DFT results

Crystal, Space group, System, Method, Remark, Result
orthorhombic InSbS₃, "Pnma, no. 62", point defect Sb_In, r²SCAN+rVV10 with HSE06 band edges, further charges may be stable, number of unpaired electrons in the +2 charge state 0.00; number of unpaired electrons in the +1 charge state 1; number of unpaired electrons in the 0 charge state 0.00
monoclinic SrCa₅O₆, "C2/m, no. 12", point defect Li_Sr, r²SCAN with HSE06 band edges, -, number of unpaired electrons in the +2 charge state 1; number of unpaired electrons in the +1 charge state 0.00; number of unpaired electrons in the 0 charge state 1; number of unpaired electrons in the -1 charge state 0.00
Li2W2O7, P-1, "Nb on W's site, site 2i at 0.19 0.95 0.84", r²SCAN with HSE06 band edges, -, number of unpaired electrons in the +2 charge state 1; number of unpaired electrons in the +1 charge state 0.00; number of unpaired electrons in the 0 charge state 1; number of unpaired electrons in the -1 charge state 0.00